At the r²SCAN level, ZnMnScS4 [Imma] (absolute temperature 300 K) (remark: metallic, and in good metals electrons carry most of the heat; the lattice part leaves out scattering by electrons, so may be too high) shows a κ_lat of 5.5 W m⁻¹ K⁻¹, a kL (no isotope scattering) of 5.5 W m⁻¹ K⁻¹, a κL at 100 nm grain size of 3.1 W m⁻¹ K⁻¹, a lattice thermal diffusivity αL of 2.8 mm²/s, a ρc_v of 1.93 MJ/(m³ K) and a heat-capacity-weighted phonon–phonon linewidth in per cent of frequency of 2.6.

At the r2SCAN+rVV10 level, Ag2ZnSiTe4 [I-42m] (at 300 K) shows a κ_lat of 1.2 W m⁻¹ K⁻¹, a kL (no isotope scattering) of 1.2 W m⁻¹ K⁻¹, a κL at 100 nm grain size of 0.92 W m⁻¹ K⁻¹, a lattice thermal diffusivity αL of 0.90 mm²/s, a ρc_v of 1.35 MJ/(m³ K) and a heat-capacity-weighted phonon–phonon linewidth in per cent of frequency of 4.1.

At the r²SCAN level, D022 VPt3 (absolute temperature 300 K) (remark: metallic, and in good metals electrons carry most of the heat; the lattice part leaves out scattering by electrons, so may be too high) shows a κ_lat of 6.1 W m⁻¹ K⁻¹, a kL (no isotope scattering) of 6.1 W m⁻¹ K⁻¹, a κL at 100 nm grain size of 4.7 W m⁻¹ K⁻¹, a lattice thermal diffusivity αL of 2.3 mm²/s, a ρc_v of 2.70 MJ/(m³ K) and a heat-capacity-weighted phonon–phonon linewidth in per cent of frequency of 1.2.

At the r2SCAN+U level, Mg2MnTaO6 [P1] (absolute temperature 300 K) shows a phonon thermal conductivity along the a axis of 7.5 W m⁻¹ K⁻¹, a κph ∥ b of 7.2 W m⁻¹ K⁻¹ and a lattice thermal conductivity along the c axis of 8.3 W m⁻¹ K⁻¹.

At the r²SCAN level, Cu2MnGeS4 [I-42m] (absolute temperature 600 K) shows a κ_lat of 3.0 W m⁻¹ K⁻¹, a kL (no isotope scattering) of 3.0 W m⁻¹ K⁻¹, a κL at 100 nm grain size of 1.9 W m⁻¹ K⁻¹, a lattice thermal diffusivity αL of 1.4 mm²/s, a ρc_v of 2.12 MJ/(m³ K) and a heat-capacity-weighted phonon–phonon linewidth in per cent of frequency of 6.1.

According to r2SCAN+U, BiCoO(PO4) [P21/c] (absolute temperature 300 K) has a phonon thermal conductivity along the a axis of 2.4 W m⁻¹ K⁻¹, a κph ∥ b of 2.1 W m⁻¹ K⁻¹ and a lattice thermal conductivity along the c axis of 2.5 W m⁻¹ K⁻¹.

At the r2SCAN+rVV10 level, La3AlCrSe7 [P1] (absolute temperature 300 K) shows a κ_lat of 0.65 W m⁻¹ K⁻¹, a kL (no isotope scattering) of 0.65 W m⁻¹ K⁻¹, a κL at 100 nm grain size of 0.57 W m⁻¹ K⁻¹, a lattice thermal diffusivity αL of 0.42 mm²/s, a ρc_v of 1.54 MJ/(m³ K) and a heat-capacity-weighted phonon–phonon linewidth in per cent of frequency of 4.1.

According to r²SCAN, CuV(PO4)2 [P21/m] (at 300 K) has a κ_lat of 6.6 W m⁻¹ K⁻¹, a kL (no isotope scattering) of 6.6 W m⁻¹ K⁻¹, a κL at 100 nm grain size of 4.3 W m⁻¹ K⁻¹, a lattice thermal diffusivity αL of 2.8 mm²/s, a ρc_v of 2.40 MJ/(m³ K) and a heat-capacity-weighted phonon–phonon linewidth in per cent of frequency of 1.7.

According to r²SCAN, Rb2LiLa(BO3)2 [P21/c] (absolute temperature 300 K) has a κ_lat of 0.97 W m⁻¹ K⁻¹, a kL (no isotope scattering) of 0.98 W m⁻¹ K⁻¹, a κL at 100 nm grain size of 0.87 W m⁻¹ K⁻¹, a lattice thermal diffusivity αL of 0.50 mm²/s and a ρc_v of 1.94 MJ/(m³ K).

At the r2SCAN+U level, GaVF6 [R-3] (absolute temperature 300 K) shows a phonon thermal conductivity along the a axis of 8.5 W m⁻¹ K⁻¹, a κph ∥ b of 8.5 W m⁻¹ K⁻¹ and a lattice thermal conductivity along the c axis of 12 W m⁻¹ K⁻¹.

At the r²SCAN level, LaAs2P [Pm] (absolute temperature 300 K) (remark: metallic, and in good metals electrons carry most of the heat; the lattice part leaves out scattering by electrons, so may be too high) shows a κ_lat of 5.6 W m⁻¹ K⁻¹, a kL (no isotope scattering) of 5.6 W m⁻¹ K⁻¹, a κL at 100 nm grain size of 3.9 W m⁻¹ K⁻¹, a lattice thermal diffusivity αL of 3.4 mm²/s, a ρc_v of 1.64 MJ/(m³ K) and a heat-capacity-weighted phonon–phonon linewidth in per cent of frequency of 1.0.

According to r²SCAN, ordered CuBSe1.5S0.5 [C2] (absolute temperature 300 K) has a phonon thermal conductivity along the a axis of 7.5 W m⁻¹ K⁻¹, a κph ∥ b of 6.8 W m⁻¹ K⁻¹ and a lattice thermal conductivity along the c axis of 6.8 W m⁻¹ K⁻¹.